Computed values

Y2Fe4SnGe3 (Amm2) by r2SCAN meta-GGA → cell volume V 355.4 Å³, number of formula units Z 2
orthorhombic Ga2In2AsSb3 (Pmm2, #25) by PBEsol0 → unit cell volume 233.7 Å³, number of atoms in the cell 8, volume per atom 29.21 Å³
TaAl (P-6m2) by PET-OMat-S (machine-learned potential) → unit cell volume 34.46 Å³, number of formula units Z 1
monoclinic In2Pd4La3 (C2/m, #12) by r2SCAN meta-GGA → unit cell volume 429.3 Å³, number of formula units Z 2, volume per atom 23.85 Å³
CoTeO3 (Pnma) by r2SCAN meta-GGA → volume of the unit cell (Z = 4) 239.4 Å³
hexagonal diamond Si (P6_3/mmc, #194) by DFT-LDA → cell volume V 78.40 Å³, number of atoms in the cell 4
orthorhombic Sn2ZrPb3O9 (Pmm2, #25) by SevenNet-l3i5 (machine-learned potential) → unit cell volume 219.0 Å³, number of atoms in the cell 15
RbCu2As4 (Fddd) by r2SCAN+rVV10 → unit-cell volume 1221 Å³, number of atoms in the cell 56
ScNbMoGa (P4mm) by HISS → volume of the conventional unit cell (Z = 1) 70.27 Å³
xenotime-type ScAsO4 by r2SCAN+rVV10 → unit cell volume 274.6 Å³, number of atoms in the cell 24
cubic TlLiNa2F6 (Fm-3m, #225) by DFT (PBEsol) → volume of the conventional unit cell 553.4 Å³, number of formula units Z 4, volume per atom 13.83 Å³
cubic Xe (Im-3m, #229) by MACE-MPA-0+D3(BJ) (machine-learned potential) → cell volume 127.8 Å³, number of atoms in the cell 2, volume per atom 63.91 Å³
orthorhombic PdSrBa2 (Immm, #71) by r2SCAN meta-GGA → unit-cell volume 391.4 Å³, number of atoms in the cell 8
tetragonal Ag4Mg2Sr (I4/mmm, #139) by r2SCAN meta-GGA → cell volume 297.6 Å³, number of atoms in the cell 14, volume per atom 21.26 Å³
Nb4V2CuAu3 (Amm2) by PET-OMAD-S (machine-learned potential) → volume of the unit cell 318.0 Å³, number of atoms in the cell 20
orthorhombic Ag4CaSrGe2S8 (P222, #16) by r2SCAN meta-GGA → cell volume V (16 atoms) 354.7 Å³
tetragonal In3AgAs2Se2 (P-4m2, #115) by r2SCAN+rVV10 → cell volume (Z = 1) 223.1 Å³
InBNP (P-6m2) by r2SCAN+rVV10 → unit cell volume 69.42 Å³, number of atoms in the cell 4
trigonal Ag9Tl5Te6 (P312, #149) by DFT (PBE) → cell volume V (20 atoms) 574.8 Å³
monoclinic Ni4CoBa2Ge4 (C2/m, #12) by r2SCAN meta-GGA → cell volume 425.0 Å³, number of atoms in the cell 22
orthorhombic Al2InSc3N6 (Amm2, #38) by DFT (PBEsol) → conventional cell volume (Z = 2) 294.7 Å³
trigonal ordered Ga0.625Al0.375Se (P3m1, #156) by r2SCAN+D3(BJ) → cell volume V (16 atoms) 394.2 Å³
FeRu2(CO)6Cl6·2H2O (P21/c) by r2SCAN+U+rVV10 → cell volume 902.3 Å³, number of atoms in the cell 54
LaPtSn (P-62m) by r2SCAN+rVV10 → unit cell volume (Z = 3) 212.2 Å³